Computed values

r2SCAN+rVV10 run on film of LiRhO2 (0001) on Si3Ge (210) [diamond structure (310)] finished: work of separation = 0.96 J/m^2, smallest cross-interface atomic separation = 1.73 Å, interface dipole = -2.93 eV
r2SCAN+rVV10 run on film of Pt (111) on ScPt3 (111) finished: work of separation = 4.46 J/m^2, smallest cross-interface atomic separation = 2.78 Å, ΔΦ (Pt relative to ScPt3) = 0.895 eV
r2SCAN+rVV10 run on P213 FeSi(110) on P42/nmc HfO2(100) finished: work of separation = 1.56 J/m^2, smallest cross-interface atomic separation = 1.71 Å, interface dipole = 2.14 eV
r2SCAN+rVV10 run on LaInO3 (100)–Ir (111) interface (remark: this method failed a lab check: a work of adhesion's change between two substrates) finished: work of separation = 1.75 J/m^2, adhesion work (no more than twice the surface energy of the metal) = 1.75 J/m^2, Young contact angle θY = 113 deg